1. Ni-Pd-Ag compound NiPd4Ag (space group P4/mmm): r²SCAN states at the Fermi level per eV per atom of its element (Ni 3d) 0.87, states at the Fermi level per eV per atom of its element (Pd 4d) 0.54, states at the Fermi level per eV per atom of its element (Ag 4d) 0.059
2. Sc-Ni-Ga compound ScNi2Ga (space group Fm-3m): r²SCAN states at the Fermi level per eV per atom of its element (Sc 3d) 0.45, states at the Fermi level per eV per atom of its element (Ni 3d) 0.60, states at the Fermi level per eV per atom of its element (Ga 4s) 0.041, states at the Fermi level per eV per atom of its element (Ga 4p) 0.41